Task: estimate the r²SCAN with spin–orbit coupling result for cubic Hf-Fe-Au compound HfFe4Au (space group F-43m, #216).
Answer: orbital moments (spins along a, Hf) -0.047 μB, orbital moments (spins along a, Fe) 0.044 μB and orbital moments (spins along a, Au) 0.047 μB

Q: What does r²SCAN with spin–orbit coupling give for ScMnCo4 (space group F-43m)?
A: The orbital moments (spins along a, Sc) is -0.009 μB, the orbital moments (spins along a, Mn) is 0.010 μB and the orbital moments (spins along a, Co) is 0.082 μB.

Task: estimate the r²SCAN with spin–orbit coupling result for cubic La-Co-Bi compound La12Co6Bi (space group Im-3, #204).
Answer: orbital moments (spins along b, La) -0.002 μB, orbital moments (spins along c, La) -0.002 μB and orbital moments (spins along c, Co) 0.039 μB

Q: What does r²SCAN with spin–orbit coupling give for Fe2PtCu (space group P4/mmm)?
A: The orbital moments (spins along c, Pt) is 0.081 μB and the orbital moments (spins along a, Pt) is 0.083 μB.